| crystal | space group | theory | result |
|---|---|---|---|
| Pd3Au | #139 | LDA | unit cell volume (8 atoms) 118.7 Å³ |
| YInF6 | Fm-3m | PBEsol | volume of the conventional unit cell 605.1 Å³; number of formula units Z 4 |
| C15 GdIr2 | - | MACE-MPA-0 (a learned potential that was trained on PBE), at its own relaxed structure and not DFT's | cell volume (Z = 8) 442.1 Å³ |
| Ta4VCN4 | #8 | r²SCAN | cell volume 211.0 Å³; number of formula units Z 2 |
| LiWN2Cl4 | I-4 | r²SCAN+U+rVV10 | unit-cell volume (16 atoms) 332.6 Å³ |
| ScAsO4 | #88 | LDA | volume of the conventional unit cell (24 atoms) 237.7 Å³; volume per atom 9.903 Å³ |
| Sr3CoO6 | #12 | PBEsol | unit cell volume (Z = 2) 271.4 Å³ |
| 4H-Ge | - | PBE | conventional cell volume 190.8 Å³; number of atoms in the cell 8 |